| crystal | space group | method | result |
|---|---|---|---|
| monoclinic RbMnAuCl₆ | C2, monoclinic | r2SCAN+U+rVV10 | m(Mn) 4.38 μ_B |
| Ag6MoF12 | R-3 | r²SCAN | m(Ag) -0.11 μ_B; m(Mo) 0.54 μ_B |
| AlVF5 | Immm | r2SCAN+U | m(V) 2.25 μ_B |
| CrAmCmHfO6 | F-43m | r2SCAN+U | m(Cr) 2.33 μ_B; m(Am) -6.41 μ_B; μ_Cm 6.65 μ_B |
| Ti12In3Sn | Pmmm | r²SCAN | m(Sn) -0.05 μ_B |
| rhombohedral Na₄CrTi₃S₈ | R3m, rhombohedral | r²SCAN | m(Cr) 2.72 μ_B; m(Ti) -0.74 μ_B |
| cubic Fr₄NaCd₃F₁₂ | Im3̄m, cubic | r²SCAN | m(Cd) 0.07 μ_B |
| Np2Zr2O5Se2 | I4/mmm | r²SCAN | m(Np) 3.53 μ_B; m(Se) -0.04 μ_B |
| Ba2FeReO6 | I4/mmm | r2SCAN+U | m(Fe) 3.46 μ_B; m(Re) -0.43 μ_B |
| Ba8Rh3RuO16 | I4/mmm | r²SCAN | m(Ru) 1.42 μ_B |
| monoclinic Rb₃La₂CeO₆ | C2/m, monoclinic | r2SCAN+U | m(Ce) 0.93 μ_B |
| monoclinic CoV₂O₆·4H₂O | C2/c, monoclinic | r2SCAN+U | m(Co) 2.60 μ_B; m(V) 0.03 μ_B |
| cubic MnCo | Pm3̄m, cubic | r²SCAN | m(Mn) 3.02 μ_B; m(Co) 1.15 μ_B |
| cubic Sc₁₂Fe₆Zn | Im3̄, cubic | r²SCAN | m(Sc) -0.17 μ_B; m(Fe) 2.11 μ_B |
| orthorhombic Mn₅Rh | Cmmm, orthorhombic | r²SCAN | m(Rh) 0.11 μ_B |
| orthorhombic CeRuGeH₂ | Cmcm, orthorhombic | r²SCAN | m(Ce) 0.77 μ_B |
| trigonal CsLiPuBr₆ | P3̄1c, trigonal | r2SCAN+U | m(Pu) 4.03 μ_B; m(Br) -0.04 μ_B |
| tetragonal CsPu₂Cl₈ | P4/mmm, tetragonal | r2SCAN+rVV10 | m(Pu) 4.41 μ_B; m(Cl) -0.04 μ_B |
| FePd2Ag | P4/mmm | r²SCAN | m(Fe) 3.43 μ_B; m(Pd) 0.28 μ_B |
| tetragonal Nb₂MoFe | P4/mmm, tetragonal | r²SCAN | m(Nb) -0.31 μ_B; m(Mo) 0.12 μ_B; m(Fe) 2.24 μ_B |
| URuAl | P-62m | r²SCAN | m(U) 1.90 μ_B |
| monoclinic Ca₂AlTiO₆ | P2₁/c, monoclinic | r²SCAN | m(Ti) -0.04 μ_B |
| trigonal Cs₃Cu₂HgCl₉ | P3̄m1, trigonal | r2SCAN+U+rVV10 | m(Cu) 0.25 μ_B |
| triclinic NiRh₄Ir₇ | P1̄, triclinic | r²SCAN | m(Ni) 0.87 μ_B |